DFT results

Within DFT-LDA, MgZn4S5 (I-4m2, #119) is found to have a conventional cell volume of 385.8 Å³ and a number of formula units Z of 2.